r2SCAN+SOC run on Si4C3Ge (Pmm2) finished: unit cell volume (Z = 1) = 98.48 Å³
DFT-PBEsol run on V4AuC2S (P-6m2) finished: unit cell volume = 92.08 Å³, number of atoms in the cell = 8
r2SCAN+rVV10 run on CuTe2 (C2/m) finished: unit cell volume = 143.3 Å³, number of atoms in the cell = 6, volume per atom = 23.88 Å³
DFT (r2SCAN) run on LaBi2Sb (C2/m) finished: unit cell volume (Z = 2) = 244.4 Å³
hybrid DFT (HSE06) run on TiNi2In (Fm-3m) finished: unit cell volume = 222.7 Å³, number of formula units Z = 4, volume per atom = 13.92 Å³
DFT-PBEsol run on Au2Cu2SnSb (I4mm) finished: unit cell volume (12 atoms) = 216.1 Å³
DFT (r2SCAN) run on La2Co3Sn5 (Ibam) finished: unit cell volume = 878.8 Å³, number of atoms in the cell = 40
DFT-PBEsol run on TlSnF3 (Pm-3m) finished: unit cell volume (Z = 1) = 99.31 Å³
DFT (r2SCAN) run on BeGa2GeN4 (P3m1) finished: unit cell volume = 84.48 Å³, number of atoms in the cell = 8
r2SCAN+rVV10 run on β-Ba2TiO4 finished: unit cell volume = 489.2 Å³, number of formula units Z = 4
r2SCAN+U run on Ni(IO3)2 (P2_1) finished: unit cell volume (18 atoms) = 263.0 Å³, volume per atom = 14.61 Å³
mBEEF run on Ca2Cu2SiGe (P-6m2) (remark: doubtful: it relaxed to a cell whose proportions differ from the given one's by over 8%) finished: unit cell volume (6 atoms) = 124.8 Å³, volume per atom = 20.79 Å³